Computed values

[r2SCAN with spin–orbit coupling] tetragonal ordered Mg₀.₂₅Hg₀.₅Cd₀.₂₅S [I-42m] (remark: The undoped crystal's own electrons and holes change the coefficient by 10 μV/K or more up to 10¹⁸ per cm³ at 900 K, and the second set's often at heavier doping and lower temperature too. Those values hang on the gap, and on giving electrons and holes the same relaxation time. r2SCAN usually makes a gap too narrow. HSE06 gives these bands a gap of 1.74 eV): thermopower S (undoped, a direction, 600 K) = -686 uV/K, thermopower S (undoped, a direction, 900 K) = -430 uV/K, Seebeck tensor component Scc at 600 K without doping = -691 uV/K, Seebeck tensor component Scc at 900 K without doping = -438 uV/K
[r2SCAN+rVV10] Rb2KPaS4 [P2/m]: V/N = 30.0 Å3/atom